Simulation summary

Rb3Y3NpTe8 in R-3m by r2SCAN+rVV10 => other spins edge below the valence band top 0.06 eV, other spins edge above the conduction band bottom 1.11 eV
SnMnTeO₆ in P321 by r2SCAN+U => other spins edge below the valence band top 0.21 eV, other spins edge above the conduction band bottom 0.08 eV
Li2CeAcSe4 in P2/m by r2SCAN+rVV10 => other spins edge below the valence band top 1.25 eV, other spins edge above the conduction band bottom 0.11 eV
VTi₆O₁₂ in P1̄ by r2SCAN+U => other spins edge below the valence band top 2.84 eV, other spins edge above the conduction band bottom 0.30 eV
V₂O₃F in C2 by r2SCAN+U => other spins edge below the valence band top 1.81 eV, other spins edge above the conduction band bottom 1.17 eV
C16H14CuO6 in P21/c by r2SCAN+rVV10 => other spins edge below the valence band top 0.32 eV, other spins edge above the conduction band bottom 2.32 eV
PuTlRb₂Cl₆ in P2₁/c by r2SCAN+U => other spins edge below the valence band top 1.16 eV, other spins edge above the conduction band bottom 1.61 eV
TiLiK₂Br₆ in P2₁/c by r2SCAN+U+rVV10 => other spins edge below the valence band top 1.03 eV, other spins edge above the conduction band bottom 0.69 eV
MoCaLi₂F₈ in I4̄ by r2SCAN+U => other spins edge below the valence band top 2.46 eV, other spins edge above the conduction band bottom 0.20 eV
CrNiBiO₅ in P1̄ by r2SCAN+U => other spins edge below the valence band top 1.15 eV, other spins edge above the conduction band bottom 0.94 eV
PuLiRb₂F₆ in Fm3̄m by r2SCAN+U => other spins edge below the valence band top 4.24 eV, other spins edge above the conduction band bottom 0.96 eV
UTlRbBr₆ in P3̄1c by r2SCAN+U => other spins edge below the valence band top 0.67 eV, other spins edge above the conduction band bottom 0.98 eV
NiAg₂SrF₆ in P2₁/c by r2SCAN+U => other spins edge below the valence band top 0.01 eV, other spins edge above the conduction band bottom 0.03 eV
PaCe₂Rb₂Se₆ in C2/m by r2SCAN+rVV10 => other spins edge below the valence band top 0.19 eV, other spins edge above the conduction band bottom 0.14 eV
Rb2CeYS4 in P2/m by r2SCAN+rVV10 => other spins edge below the valence band top 2.03 eV, other spins edge above the conduction band bottom 0.07 eV
VPO4·H2O in C2/c by r2SCAN+U => other spins edge below the valence band top 1.47 eV, other spins edge above the conduction band bottom 1.30 eV